When the 151Eu Mössbauer spectrum of Eu3(BO3)2 (space group C2/c) is calculated with DFT (r2SCAN), the mean isomer shift against EuF3 is -12.5 mm/s.
We ran DFT (r2SCAN) on Eu-151 Moessbauer spectrometry of Eu3Au2 (space group R-3, no. 148) and found that its mean isomer shift against EuF3 is -6.3 mm/s.